Crystal, Space group, Functional, Average volume per atom [Å^3/atom]
TiV2C2, R-3m, r²SCAN, 10.6
Al8Au4LaSi, I4/mmm, r²SCAN, 18.7
Ta8Si5, C2/c, GGA-PBEsol, 15.6
TaZnAl2, I-4m2, HSE, 15.6
C6H8As2, P21/c, HSE06+D3, 11.2
Sc3O7As, R3m, r²SCAN, 13.6
C18H13Cl2NO3, P-1, r²SCAN+rVV10, 10.3
Pu2PaCs3Te6, C2/m, r²SCAN+rVV10, 40.9
Ru2Al3, P-3m1, optB88-vdW, 15.6
NiCoSc2, Fm-3m, r²SCAN, 15.7
TiAu4, Pnma, HSE, 16.9
Ca2Au3Sb, Pmm2, r²SCAN, 23.3